At the r²SCAN+U level, Ag2Ni2TiO5 (Pm) shows a volume of the conventional unit cell of 235.6 Å³, a number of formula units Z of 2 and a volume per atom of 11.78 Å³. According to r²SCAN+rVV10, SbPO4 (Pnma) has a volume of the conventional unit cell (24 atoms) of 321.1 Å³. At the r2SCAN level, CaNb2O6 (Pbcn) shows a volume of the conventional unit cell of 452.5 Å³ and a number of formula units Z of 4. At the r²SCAN+D3(BJ) level, HfMoSe4 (Cm) shows a volume of the conventional unit cell (12 atoms) of 267.4 Å³ and a volume per atom of 22.29 Å³. According to PBEsol, SbAl6P7 (R3m) has a volume of the conventional unit cell (hexagonal axes) of 905.9 Å³ and a number of atoms in the cell of 42. According to PBE, MnSe (I-4m2) has a volume of the conventional unit cell (Z = 2) of 97.76 Å³. At the PBEsol level, ThSi2 (I4/mmm) shows a volume of the conventional unit cell of 118.6 Å³ and a number of formula units Z of 2. According to LDA, Ru2NiAl3 (Cmmm) has a volume of the conventional unit cell of 150.0 Å³ and a number of atoms in the cell of 12. At the r2SCAN level, Mg3P2 (Pn-3m) shows a volume of the conventional unit cell of 214.0 Å³ and a number of atoms in the cell of 10. At the MS0 level, Y2RePt3Si4 (P-4m2) shows a volume of the conventional unit cell of 169.3 Å³ and a number of formula units Z of 1. According to HSE06+D3, C14H14Cl2N2O4Pt (C2/c) has a volume of the conventional unit cell of 1614 Å³ and a number of formula units Z of 4. According to r²SCAN+U, MnV2O7 (Cmmm) has a volume of the conventional unit cell of 779.6 Å³ and a number of formula units Z of 4. According to r2SCAN, HfTaN (P4/nmm) has a volume of the conventional unit cell (Z = 2) of 84.55 Å³ and a volume per atom of 14.09 Å³. At the r2SCAN level, CuAlSe2 (P42/m) shows a volume of the conventional unit cell of 211.2 Å³, a number of atoms in the cell of 8 and a volume per atom of 26.40 Å³. According to r2SCAN, KSr(NH2)3 (P21/c) has a volume of the conventional unit cell (44 atoms) of 527.6 Å³ and a volume per atom of 11.99 Å³. According to r2SCAN, Mg2ZnAs2 (P3m1) has a volume of the conventional unit cell (Z = 1) of 100.1 Å³. According to SevenNet-l3i5 (machine-learned potential), Mn3Co3GaGe (P4mm) (remark: doubtful: it relaxed to a cell whose proportions differ from the given one's by over 8%) has a volume of the conventional unit cell of 93.15 Å³, a number of atoms in the cell of 8 and a volume per atom of 11.64 Å³. At the PBEsol level, hexagonal close-packed Zn shows a volume of the conventional unit cell (2 atoms) of 28.11 Å³. At the MACE-MPA-0 (machine-learned potential) level, MnHg3Se4 (P-43m) shows a volume of the conventional unit cell (Z = 1) of 237.2 Å³. At the rVV10 level, GeCl2 (P212121) shows a volume of the conventional unit cell of 324.1 Å³ and a number of formula units Z of 4. At the r²SCAN+rVV10 level, MgPdF6 (P-1) shows a volume of the conventional unit cell (Z = 2) of 196.0 Å³. At the r2SCAN level, Nb2Mo2O11 (P-1) shows a volume of the conventional unit cell of 211.8 Å³, a number of formula units Z of 1 and a volume per atom of 14.12 Å³. According to PBEsol, Cu2Au2InSb (Imm2) has a volume of the conventional unit cell (Z = 2) of 210.6 Å³ and a volume per atom of 17.55 Å³. At the PBE level, Zr3Nb2Rh3 (P63/mcm) shows a volume of the conventional unit cell of 296.0 Å³ and a number of atoms in the cell of 16.